Ca2PdZn3Ga4 [P-4m2, tetragonal] | r2SCAN | interband ε2 at 0.5 eV 81 | interband ε2 at 0.75 eV 38 | interband ε2 at 1 eV 22 | interband ε2 at 1.25 eV 17 | interband ε2 at 1.5 eV 22 | interband ε2 at 2 eV 13
Ba2AgGeSi2 [Fmmm, orthorhombic] | r2SCAN | interband ε2 at 3 eV 13 | interband ε2 at 5 eV 7.0
TlAg2InSe4 [I-4] | r2SCAN+rVV10 | interband ε2 at 3 eV 5.8 | interband ε2 at 5 eV 7.6
Sr3Pt2Zn3 [Cmcm] | r2SCAN | interband ε2 at 3 eV 7.5 | interband ε2 at 5 eV 4.0
Sr2NiPt2 [Immm] | r2SCAN | interband ε2 at 3 eV 7.8 | interband ε2 at 5 eV 7.1
Ta2VAu2 [I4/mmm, tetragonal] | r2SCAN | interband ε2 at 0.5 eV 40 | interband ε2 at 0.75 eV 33 | interband ε2 at 1 eV 27 | interband ε2 at 1.25 eV 21 | interband ε2 at 1.5 eV 22 | interband ε2 at 2 eV 21
BaMgAuSn2 [I-4m2, tetragonal] | r2SCAN | interband ε2 at 3 eV 14 | interband ε2 at 5 eV 5.8
ordered Ba0.25Sr0.75Al2 [R3m, rhombohedral] | r2SCAN | interband ε2 at 0.5 eV 80 | interband ε2 at 0.75 eV 49 | interband ε2 at 1 eV 28 | interband ε2 at 1.25 eV 21 | interband ε2 at 1.5 eV 30 | interband ε2 at 2 eV 16